Formula & Symmetry & Method & Remark & Result \\
\hline
2H-tantalum diselenide & P6$_3$/mmc & HSE06+D3(BJ) & - & unit cell volume 124.1 Å³; number of atoms in the cell 6; volume per atom 20.69 Å³ \\
BiNi$_2$ & Fd-3m & HSE06 hybrid DFT & - & unit cell volume (Z = 8) 372.8 Å³; volume per atom 15.53 Å³ \\
Cu$_2$BaGeSe$_2$S$_2$ & Ama2 & r2SCAN meta-GGA & - & unit cell volume (32 atoms) 757.4 Å³ \\
ScB$_4$Sb$_5$ & I-4 & DFT (PBEsol) & - & unit cell volume (Z = 2) 414.1 Å³ \\
GaMn$_4$V & C2/m & r2SCAN meta-GGA & - & unit cell volume 171.8 Å³; number of atoms in the cell 12 \\
Fe$_2$LiIO$_6$ & R3 & r2SCAN meta-GGA & - & unit cell volume (hexagonal axes) 342.4 Å³; number of atoms in the cell 30 \\
CoPt$_4$Fe$_5$ & Pmmm & MACE-MPA-0 (machine-learned potential) & - & unit cell volume (Z = 1) 135.9 Å³ \\
ZnCuPb$_2$O$_4$ & P4/mmm & r2SCAN meta-GGA & - & unit cell volume 126.1 Å³; number of atoms in the cell 8 \\
Co$_4$VHf$_3$ & P4/mmm & SevenNet-l3i5 (machine-learned potential) & - & unit cell volume 118.7 Å³; number of atoms in the cell 8 \\
AgCo$_4$Ru$_2$ & R3m & DFT (PBEsol) & - & unit cell volume (hexagonal axes) 257.6 Å³; number of formula units Z 3 \\
Sc2V2GeSi & P4mm & DFT (PBEsol) & - & unit cell volume 98.11 Å³; number of formula units Z 1 \\
Rh3Zn & Imm2 & DFT-LDA & - & unit cell volume 105.3 Å³; number of formula units Z 2 \\
MgPtNiIn & F-43m & PET-OMat-S (machine-learned potential) & - & unit cell volume (Z = 4) 256.8 Å³; volume per atom 16.05 Å³ \\
Ti$_3$LiTe$_6$ & P-31m & r2SCAN+rVV10 & - & unit cell volume (Z = 1) 263.0 Å³ \\
Zn$_2$CdCa$_2$O$_5$ & R3m & DFT (PBE) & - & unit cell volume (hexagonal axes, Z = 3) 465.3 Å³ \\
anatase hafnia & - & optB88-vdW & - & unit cell volume (Z = 4) 170.6 Å³ \\
BiMg$_5$ & R32 & r2SCAN meta-GGA & - & unit cell volume (hexagonal axes) 429.3 Å³; number of atoms in the cell 18 \\
C12Cl8N4S2 & C2/m & HSE06+D3(BJ) & - & unit cell volume 882.8 Å³; number of formula units Z 2 \\
TiIrAl & I4mm & DFT (PBE) & - & unit cell volume (Z = 2) 90.70 Å³ \\
ZnGa2SSe3 & P1 & DFT (PBEsol) & - & unit cell volume (Z = 1) 160.4 Å³; volume per atom 22.91 Å³ \\
LaMnAsO6 & P312 & MS0 & - & unit cell volume (9 atoms) 110.5 Å³ \\
W2S3Se & P3m1 & GFN1-xTB (tight binding) & doubtful: it relaxed to a cell whose proportions differ from the given one's by over 8% & unit cell volume (6 atoms) 104.6 Å³ \\
Ni$_3$Pt$_3$Co$_2$ & Pmmm & PET-OMat-S (machine-learned potential) & - & unit cell volume 102.2 Å³; number of formula units Z 1 \\
Cd$_3$ZnTe$_3$Se & R3m & PET-OMAD-S (machine-learned potential) & - & unit cell volume (hexagonal axes, 24 atoms) 744.8 Å³ \\
AgGeSiP$_3$ & Cm & PET-OMAD-S (machine-learned potential) & - & unit cell volume 237.9 Å³; number of atoms in the cell 12; volume per atom 19.82 Å³ \\
Ni$_2$NaO$_4$ & P2/m & r2SCAN meta-GGA & - & unit cell volume (Z = 1) 75.88 Å³ \\
MoW$_2$TaN$_4$ & Pmm2 & PET-MAD-S 1.6 (machine-learned potential) & - & unit cell volume 82.46 Å³; number of formula units Z 1; volume per atom 10.31 Å³ \\
Zr$_7$Hf & Immm & r2SCAN meta-GGA & - & unit cell volume 369.4 Å³; number of atoms in the cell 16 \\
GaInSeTe & P1 & HSE06+D3 & - & unit cell volume 122.1 Å³; number of formula units Z 1 \\
CaY2GaO & P4/mmm & r2SCAN meta-GGA & - & unit cell volume (Z = 1) 103.8 Å³; volume per atom 20.75 Å³ \\
CuAu-ordered CuInS$_2$ & P-4m2 & WC & - & unit cell volume 82.99 Å³; number of formula units Z 1 \\
BiSb & P63/mmc & PET-OMAD-S (machine-learned potential) & - & unit cell volume 126.7 Å³; number of formula units Z 2 \\